Calculated properties

Calculations on Na3Sr2PaSe6 (C2/m, no. 12) with r²SCAN+rVV10 yield an average partial charge on sodium by Bader partitioning of 0.86 e, an average partial charge on strontium by Bader partitioning of 1.49 e, an average partial charge on protactinium by Bader partitioning of 2.20 e and an average partial charge on selenium by Bader partitioning of -1.29 e. With r²SCAN+rVV10, we obtain for NiPo2 (P-3m1, no. 164) an average partial charge on nickel by Bader partitioning of -0.06 e and an average partial charge on polonium by Bader partitioning of 0.03 e. Calculations on YBiRu2O7 (Imma, no. 74) with r2SCAN meta-GGA yield an average partial charge on yttrium by Bader partitioning of 2.27 e, an average partial charge on bismuth by Bader partitioning of 2.01 e, an average partial charge on ruthenium by Bader partitioning of 1.88 e and an average partial charge on oxygen by Bader partitioning of -1.15 e. Calculations on CaBiO3 (C2/m, no. 12) with r2SCAN meta-GGA yield an average partial charge on calcium by Bader partitioning of 1.62 e, an average partial charge on bismuth by Bader partitioning of 2.26 e and an average partial charge on oxygen by Bader partitioning of -1.29 e.